rock-salt zirconium(III) nitride (ZrN)
functional: PET-OMAD-S (machine-learned potential)
average linear CTE at room temperature: 6.712 ppm/K
Grüneisen constant γ at room temperature: 1.751
C_p at room temperature: 39.56 J/(mol K)
entropy at 298.15 K: 38.16 J/(mol K)
experiment: linear thermal expansion coefficient 7.2 10⁻⁶/K (B1 (NaCl)), heat capacity 9.65 cal/(mol K) (298.15 K, low-temperature calorimetry), standard entropy 38.86 J/(mol K) (298 K)

Rh2BeH2 (space group P4/mmm, #123)
functional: PBEsol, harmonic, at constant volume
vibrational heat capacity at 298 K from PBEsol harmonic phonon calculations: 77.0 J/(mol K)